{"compound": "CaGaSn", "space_group": "P6_3/mmc, hexagonal", "method": "r2SCAN", "tin 5p occupation number per atom": 3.3, "centre of gravity of the occupied Sn 5p states with respect to the Fermi energy [eV]": -2.83}
{"compound": "FeSi2V5", "space_group": "P-4m2, tetragonal", "method": "r2SCAN", "vanadium 3d occupation number per atom": 4.1, "centre of gravity of the occupied V 3d states with respect to the Fermi energy [eV]": -1.86, "iron 3d occupation number per atom": 6.9, "centre of gravity of the occupied Fe 3d states with respect to the Fermi energy [eV]": -2.27, "silicon 3p occupation number per atom": 3.2, "centre of gravity of the occupied Si 3p states with respect to the Fermi energy [eV]": -3.88}
{"compound": "Ba4NpSe6", "space_group": "R-3c, rhombohedral", "method": "r²SCAN+rVV10", "barium 5p occupation number per atom": 6.0, "mean energy of the filled barium 5p states measured from the valence band edge [eV]": -12.62, "neptunium 6d occupation number per atom": 2.5, "neptunium 5f occupation number per atom": 4.0, "mean energy of the filled neptunium 5f states measured from the valence band edge [eV]": -0.69, "selenium 4p occupation number per atom": 5.1}
{"compound": "C2GaSbV4", "space_group": "P-6m2, hexagonal", "method": "r2SCAN", "carbon 2p occupation number per atom": 3.3, "centre of gravity of the occupied C 2p states with respect to the Fermi energy [eV]": -4.48, "antimony 5s occupation number per atom": 1.6, "centre of gravity of the occupied Sb 5s states with respect to the Fermi energy [eV]": -10.32, "antimony 5p occupation number per atom": 3.4}
{"compound": "C14H13NO4", "space_group": "Pc, monoclinic", "method": "r²SCAN+rVV10", "carbon 2p occupation number per atom": 2.7, "mean energy of the filled carbon 2p states measured from the valence band edge [eV]": -4.64, "hydrogen 1s occupation number per atom": 0.7, "mean energy of the filled hydrogen 1s states measured from the valence band edge [eV]": -4.83, "oxygen 2p occupation number per atom": 4.5, "mean energy of the filled oxygen 2p states measured from the valence band edge [eV]": -3.28}
{"compound": "FeMo4O15Sr5", "space_group": "P1, triclinic", "method": "r²SCAN+U", "iron 3d occupation number per atom": 5.7, "mean energy of the filled iron 3d states measured from the valence band edge [eV]": -6.77, "molybdenum 4d occupation number per atom": 3.7, "mean energy of the filled molybdenum 4d states measured from the valence band edge [eV]": -4.47, "oxygen 2p occupation number per atom": 5.1, "mean energy of the filled oxygen 2p states measured from the valence band edge [eV]": -4.08}
{"compound": "Ga2Ta8V", "space_group": "C2/m, monoclinic", "method": "r2SCAN", "tantalum 5d occupation number per atom": 4.0, "centre of gravity of the occupied Ta 5d states with respect to the Fermi energy [eV]": -1.97, "vanadium 3d occupation number per atom": 3.9, "centre of gravity of the occupied V 3d states with respect to the Fermi energy [eV]": -1.32, "gallium 4s occupation number per atom": 1.1, "centre of gravity of the occupied Ga 4s states with respect to the Fermi energy [eV]": -7.29}
{"compound": "Ac2Cl2Sn", "space_group": "P-3m1, trigonal", "method": "r²SCAN+rVV10", "tin 5p occupation number per atom": 3.2, "mean energy of the filled tin 5p states measured from the valence band edge [eV]": -0.70, "chlorine 3p occupation number per atom": 5.3, "mean energy of the filled chlorine 3p states measured from the valence band edge [eV]": -5.33}
{"compound": "As2O4Sr", "space_group": "C2, monoclinic", "method": "r²SCAN+rVV10", "arsenic 4s occupation number per atom": 1.4, "mean energy of the filled arsenic 4s states measured from the valence band edge [eV]": -6.68, "arsenic 4p occupation number per atom": 1.7, "mean energy of the filled arsenic 4p states measured from the valence band edge [eV]": -3.43, "oxygen 2p occupation number per atom": 5.0, "mean energy of the filled oxygen 2p states measured from the valence band edge [eV]": -2.68}
{"compound": "C12H20O5", "space_group": "C2, monoclinic", "method": "r²SCAN+rVV10", "carbon 2p occupation number per atom": 2.8, "mean energy of the filled carbon 2p states measured from the valence band edge [eV]": -4.70, "hydrogen 1s occupation number per atom": 0.7, "mean energy of the filled hydrogen 1s states measured from the valence band edge [eV]": -4.96, "oxygen 2p occupation number per atom": 4.6, "mean energy of the filled oxygen 2p states measured from the valence band edge [eV]": -3.78}
{"compound": "Ag5BaY4", "space_group": "P4/mmm, tetragonal", "method": "r2SCAN", "barium 5p occupation number per atom": 6.0, "centre of gravity of the occupied Ba 5p states with respect to the Fermi energy [eV]": -14.20, "yttrium 4d occupation number per atom": 2.2, "centre of gravity of the occupied Y 4d states with respect to the Fermi energy [eV]": -1.87, "silver 4d occupation number per atom": 9.8, "centre of gravity of the occupied Ag 4d states with respect to the Fermi energy [eV]": -5.15}
{"compound": "Ac2O6ScV", "space_group": "P2_1/c, monoclinic", "method": "r²SCAN+U", "scandium 3d occupation number per atom": 1.2, "mean energy of the filled scandium 3d states measured from the valence band edge [eV]": -4.30, "actinium 6d occupation number per atom": 1.1, "mean energy of the filled actinium 6d states measured from the valence band edge [eV]": -4.25, "actinium 5f occupation number per atom": 0.4, "mean energy of the filled actinium 5f states measured from the valence band edge [eV]": -3.70}
{"compound": "Cu2HO5V", "space_group": "P2_12_12_1, orthorhombic", "method": "r²SCAN+U", "hydrogen 1s occupation number per atom": 0.3, "mean energy of the filled hydrogen 1s states measured from the valence band edge [eV]": -6.86}
{"compound": "AgBiF4", "space_group": "I4_1md, tetragonal", "method": "r2SCAN", "fluorine 2p occupation number per atom": 5.7, "mean energy of the filled fluorine 2p states measured from the valence band edge [eV]": -4.03}
{"compound": "La10O3Sn4", "space_group": "I4/mmm, tetragonal", "method": "r2SCAN", "tin 5p occupation number per atom": 3.0, "centre of gravity of the occupied Sn 5p states with respect to the Fermi energy [eV]": -1.91, "oxygen 2p occupation number per atom": 4.7, "centre of gravity of the occupied O 2p states with respect to the Fermi energy [eV]": -5.45}
{"compound": "B2Co3Tb", "space_group": "P6/mmm, hexagonal", "method": "r2SCAN", "terbium 5d occupation number per atom": 2.3, "centre of gravity of the occupied Tb 5d states with respect to the Fermi energy [eV]": -2.89, "cobalt 3d occupation number per atom": 7.8, "centre of gravity of the occupied Co 3d states with respect to the Fermi energy [eV]": -2.13, "boron 2p occupation number per atom": 2.6, "centre of gravity of the occupied B 2p states with respect to the Fermi energy [eV]": -3.89}